- trigonal Al3GaIn2N6 (#157): r2SCAN ΔE_f -0.88 eV atom⁻¹
- GeH4 (P42/mcm): r2SCAN+rVV10 mass density 3.41 g/cm³, energy relative to the most stable decomposition products 336 meV per atom, cohesive energy 2.35 eV atom⁻¹, D(E_F) 0.10 per eV per atom
- monoclinic Fe2Ba3O7 (#6): r2SCAN+U maximum local magnetic moment 3.66 μB, J_s 0.00 T, energy of the lowest non-ferromagnetic order relative to the ferromagnetic state -11 meV per magnetic atom
- cubic HfTa3C4 (#221): r2SCAN frequency of the lowest Γ-point optical mode (negative values denote imaginary frequencies) 150.5 1/cm